First-principles data

We ran r2SCAN with spin–orbit coupling on LiErGe [P-62m, No. 189] (remark: The undoped crystal's own electrons and holes change the coefficient by 10 μV/K or more up to 10²⁰ per cm³ at 300 K, up to 10²⁰ at 600 K and up to 10²¹ at 900 K, and the second set's often at heavier doping and lower temperature too. Those values, of which some even have their sign reversed, hang on the overlap, and on giving electrons and holes the same relaxation time. r2SCAN can close a real gap. In the DFT code and without spin-orbit coupling, HSE06 gives these bands no gap) and found that its undoped Seebeck coefficient (300 K) is -34 μV/K, its undoped Seebeck coefficient (600 K) is -30 μV/K and its undoped Seebeck coefficient (900 K) is -25 μV/K.

We ran r2SCAN with spin–orbit coupling on YPtAs [P6_3/mmc, No. 194] (remark: The undoped crystal's own electrons and holes change the coefficient by 10 μV/K or more up to 10²¹ per cm³ at 300 K, up to 10²¹ at 600 K and up to 10²¹ at 900 K, and the second set's often at heavier doping and lower temperature too. Those values, of which some even have their sign reversed, hang on the overlap, and on giving electrons and holes the same relaxation time. r2SCAN can close a real gap) and found that its undoped Seebeck coefficient (600 K) is -13 μV/K and its undoped Seebeck coefficient (900 K) is -15 μV/K.

When MgHgTe2 [I-42d] is calculated with r2SCAN with spin–orbit coupling, the undoped Seebeck coefficient (600 K) is -574 μV/K and the undoped Seebeck coefficient (900 K) is -368 μV/K.

When IrSF [P3m1, No. 156] is calculated with HSE06 with spin–orbit coupling, the undoped Seebeck coefficient (a, 900 K) is -198 μV/K and the undoped Seebeck coefficient (c, 900 K) is 330 μV/K.

When Zr2TeS3 [C2/m, No. 12] is calculated with HSE06 with spin–orbit coupling, the undoped Seebeck coefficient (300 K) is 368 μV/K, the undoped Seebeck coefficient (600 K) is 200 μV/K and the undoped Seebeck coefficient (900 K) is 136 μV/K.

We ran HSE06 with spin–orbit coupling on SrMgGe [Pnma, No. 62] and found that its undoped Seebeck coefficient (a, 300 K) is 329 μV/K, its undoped Seebeck coefficient (a, 600 K) is 119 μV/K, its undoped Seebeck coefficient (a, 900 K) is 49 μV/K, its undoped Seebeck coefficient (b, 300 K) is -554 μV/K, its undoped Seebeck coefficient (b, 600 K) is -295 μV/K and its undoped Seebeck coefficient (b, 900 K) is -189 μV/K.

We ran r2SCAN with spin–orbit coupling on K2PtC2 [P-3m1, No. 164] (remark: The undoped crystal's own electrons and holes change the coefficient by 10 μV/K or more up to 10¹⁸ per cm³ at 600 K and up to 10¹⁹ at 900 K, and the second set's often at heavier doping and lower temperature too. Those values hang on the gap, and on giving electrons and holes the same relaxation time. r2SCAN usually makes a gap too narrow. HSE06 gives these bands a gap of 1.32 eV) and found that its undoped Seebeck coefficient (a, 600 K) is -749 μV/K, its undoped Seebeck coefficient (a, 900 K) is -540 μV/K, its undoped Seebeck coefficient (c, 600 K) is 13 μV/K and its undoped Seebeck coefficient (c, 900 K) is 25 μV/K.

When TaMoN [P4/nmm, No. 129] is calculated with HSE06 with spin–orbit coupling, the undoped Seebeck coefficient (300 K) is 2 μV/K, the undoped Seebeck coefficient (600 K) is 5 μV/K and the undoped Seebeck coefficient (900 K) is 9 μV/K.

When CuCdAlTe3 [Cm, No. 8] is calculated with r2SCAN with spin–orbit coupling (remark: The undoped crystal's own electrons and holes change the coefficient by 10 μV/K or more up to 10¹⁸ per cm³ at 900 K, and the second set's often at heavier doping and lower temperature too. Those values hang on the gap, and on giving electrons and holes the same relaxation time. r2SCAN usually makes a gap too narrow. HSE06 gives these bands a gap of 1.36 eV), the undoped Seebeck coefficient (best conducting, 600 K) is -203 μV/K, the undoped Seebeck coefficient (best conducting, 900 K) is -205 μV/K, the undoped Seebeck coefficient (second, 600 K) is -489 μV/K, the undoped Seebeck coefficient (second, 900 K) is -268 μV/K, the undoped Seebeck coefficient (third, 600 K) is -753 μV/K and the undoped Seebeck coefficient (third, 900 K) is -474 μV/K.

We ran r2SCAN with spin–orbit coupling on MgGa2SiAs4 [I-42m, No. 121] and found that its undoped Seebeck coefficient (600 K) is -589 μV/K and its undoped Seebeck coefficient (900 K) is -395 μV/K.

When SrP3 [C2/m] is calculated with HSE06 with spin–orbit coupling, the undoped Seebeck coefficient (best conducting, 300 K) is 144 μV/K, the undoped Seebeck coefficient (best conducting, 600 K) is 160 μV/K, the undoped Seebeck coefficient (best conducting, 900 K) is 146 μV/K, the undoped Seebeck coefficient (second, 300 K) is -295 μV/K, the undoped Seebeck coefficient (second, 600 K) is -191 μV/K and the undoped Seebeck coefficient (second, 900 K) is -149 μV/K.

When SrRh2B2 [Fddd] is calculated with r2SCAN with spin–orbit coupling (remark: The undoped crystal's own electrons and holes change the coefficient by 10 μV/K or more up to 10²¹ per cm³ at 300 K, up to 10²¹ at 600 K and up to 10²¹ at 900 K, and the second set's often at heavier doping and lower temperature too. Those values hang on the overlap, and on giving electrons and holes the same relaxation time. r2SCAN can close a real gap. HSE06 gives these bands no gap), the undoped Seebeck coefficient (c, 300 K) is 45 μV/K, the undoped Seebeck coefficient (c, 600 K) is 73 μV/K and the undoped Seebeck coefficient (c, 900 K) is 77 μV/K.

We ran r2SCAN with spin–orbit coupling on wurtzite boron monophosphide [P6_3mc, No. 186] and found that its undoped Seebeck coefficient (600 K) is -157 μV/K and its undoped Seebeck coefficient (900 K) is -152 μV/K.

When CuAlOSe [P4/nmm, No. 129] is calculated with HSE06 with spin–orbit coupling, the undoped Seebeck coefficient (a, 300 K) is 67 μV/K, the undoped Seebeck coefficient (a, 600 K) is 77 μV/K, the undoped Seebeck coefficient (a, 900 K) is 72 μV/K, the undoped Seebeck coefficient (c, 300 K) is -12 μV/K, the undoped Seebeck coefficient (c, 600 K) is -19 μV/K and the undoped Seebeck coefficient (c, 900 K) is -15 μV/K.

When HfNiSi [Pnma, No. 62] is calculated with HSE06 with spin–orbit coupling, the undoped Seebeck coefficient (300 K) is -30 μV/K, the undoped Seebeck coefficient (600 K) is -34 μV/K and the undoped Seebeck coefficient (900 K) is -36 μV/K.

We ran HSE06 with spin–orbit coupling on W3MoTe6Se2 [P3m1, No. 156] and found that its undoped Seebeck coefficient (300 K) is -106 μV/K, its undoped Seebeck coefficient (600 K) is -72 μV/K and its undoped Seebeck coefficient (900 K) is -71 μV/K.

When Bi2GeS4 [R-3m, No. 166] is calculated with HSE06 with spin–orbit coupling, the undoped Seebeck coefficient (600 K) is -62 μV/K.

When Y2MgTe4 [C2/m, No. 12] is calculated with HSE06 with spin–orbit coupling, the undoped Seebeck coefficient (900 K) is -36 μV/K.

When Ba5PtSe4 [I4/mmm, No. 139] is calculated with r2SCAN with spin–orbit coupling (remark: The undoped crystal's own electrons and holes change the coefficient by 10 μV/K or more up to 10¹⁸ per cm³ at 900 K, and the second set's often at heavier doping and lower temperature too. Those values hang on the gap, and on giving electrons and holes the same relaxation time. r2SCAN usually makes a gap too narrow), the undoped Seebeck coefficient (900 K) is -663 μV/K.

When AgCdGaTe3 [Cm] is calculated with r2SCAN with spin–orbit coupling (remark: The undoped crystal's own electrons and holes change the coefficient by 10 μV/K or more up to 10¹⁹ per cm³ at 600 K and up to 10¹⁹ at 900 K, and the second set's often at heavier doping and lower temperature too. Those values, of which some even have their sign reversed, hang on the gap, and on giving electrons and holes the same relaxation time. r2SCAN usually makes a gap too narrow. HSE06 gives these bands a gap of 0.61 eV), the undoped Seebeck coefficient (best conducting, 300 K) is -68 μV/K, the undoped Seebeck coefficient (best conducting, 600 K) is -43 μV/K, the undoped Seebeck coefficient (best conducting, 900 K) is -58 μV/K, the undoped Seebeck coefficient (second, 300 K) is -311 μV/K, the undoped Seebeck coefficient (second, 600 K) is -173 μV/K and the undoped Seebeck coefficient (second, 900 K) is -120 μV/K.

We ran HSE06 with spin–orbit coupling on BaSrGe [Pnma] and found that its undoped Seebeck coefficient (300 K) is -87 μV/K, its undoped Seebeck coefficient (600 K) is -64 μV/K and its undoped Seebeck coefficient (900 K) is -83 μV/K.

We ran r2SCAN with spin–orbit coupling on In4AsP3 [P-43m, No. 215] (remark: The undoped crystal's own electrons and holes change the coefficient by 10 μV/K or more up to 10¹⁸ per cm³ at 900 K, and the second set's often at heavier doping and lower temperature too. Those values hang on the gap, and on giving electrons and holes the same relaxation time. r2SCAN usually makes a gap too narrow. HSE06 gives these bands a gap of 1.10 eV) and found that its undoped Seebeck coefficient (600 K) is -476 μV/K and its undoped Seebeck coefficient (900 K) is -293 μV/K.

We ran HSE06 with spin–orbit coupling on marcasite-type osmium ditelluride and found that its undoped Seebeck coefficient (600 K) is -77 μV/K and its undoped Seebeck coefficient (900 K) is -90 μV/K.

When Ag2CdSnSe2S2 [Fmm2, No. 42] is calculated with r2SCAN with spin–orbit coupling (remark: The undoped crystal's own electrons and holes change the coefficient by 10 μV/K or more up to 10¹⁹ per cm³ at 600 K and up to 10²⁰ at 900 K, and the second set's often at heavier doping and lower temperature too. Those values, of which some even have their sign reversed, hang on the gap, and on giving electrons and holes the same relaxation time. r2SCAN usually makes a gap too narrow. HSE06 gives these bands a gap of 0.91 eV), the undoped Seebeck coefficient (300 K) is -361 μV/K, the undoped Seebeck coefficient (600 K) is -191 μV/K and the undoped Seebeck coefficient (900 K) is -131 μV/K.

When SrAu2GeSe4 [I222, No. 23] is calculated with r2SCAN with spin–orbit coupling (remark: The undoped crystal's own electrons and holes change the coefficient by 10 μV/K or more up to 10¹⁸ per cm³ at 900 K, and the second set's often at heavier doping and lower temperature too. Those values hang on the gap, and on giving electrons and holes the same relaxation time. r2SCAN usually makes a gap too narrow. HSE06 gives these bands a gap of 1.11 eV), the undoped Seebeck coefficient (600 K) is -33 μV/K and the undoped Seebeck coefficient (900 K) is -19 μV/K.

We ran HSE06 with spin–orbit coupling on Ag5BiSe4 [Immm, No. 71] and found that its undoped Seebeck coefficient (a, 300 K) is 22 μV/K, its undoped Seebeck coefficient (a, 600 K) is 25 μV/K, its undoped Seebeck coefficient (a, 900 K) is 20 μV/K, its undoped Seebeck coefficient (b, 300 K) is 125 μV/K, its undoped Seebeck coefficient (b, 600 K) is 59 μV/K and its undoped Seebeck coefficient (b, 900 K) is 34 μV/K.

We ran HSE06 with spin–orbit coupling on AgCuHgSnS4 [I-4, No. 82] and found that its undoped Seebeck coefficient (a, 600 K) is -412 μV/K, its undoped Seebeck coefficient (a, 900 K) is -256 μV/K, its undoped Seebeck coefficient (c, 600 K) is -420 μV/K and its undoped Seebeck coefficient (c, 900 K) is -265 μV/K.

When RhSbSe [P2_13, No. 198] is calculated with HSE06 with spin–orbit coupling, the undoped Seebeck coefficient (600 K) is 635 μV/K and the undoped Seebeck coefficient (900 K) is 365 μV/K.

When chalcopyrite BeSiAs2 is calculated with r2SCAN with spin–orbit coupling, the undoped Seebeck coefficient (600 K) is -64 μV/K and the undoped Seebeck coefficient (900 K) is -34 μV/K.

When antimony tritelluride [C2/m, No. 12] is calculated with HSE06 with spin–orbit coupling, the undoped Seebeck coefficient (300 K) is -24 μV/K, the undoped Seebeck coefficient (600 K) is -39 μV/K and the undoped Seebeck coefficient (900 K) is -50 μV/K.

When PtHg4 [Im-3m, No. 229] is calculated with HSE06 with spin–orbit coupling, the undoped Seebeck coefficient (300 K) is 18 μV/K, the undoped Seebeck coefficient (600 K) is 33 μV/K and the undoped Seebeck coefficient (900 K) is 41 μV/K.

When Zr2Ru3Sb2 [R3m, No. 160] is calculated with r2SCAN with spin–orbit coupling (remark: The undoped crystal's own electrons and holes change the coefficient by 10 μV/K or more up to 10¹⁸ per cm³ at 600 K and up to 10¹⁹ at 900 K, and the second set's often at heavier doping and lower temperature too. Those values hang on the gap, and on giving electrons and holes the same relaxation time. HSE06 gives these bands a gap of 1.15 eV), the undoped Seebeck coefficient (600 K) is 503 μV/K and the undoped Seebeck coefficient (900 K) is 365 μV/K.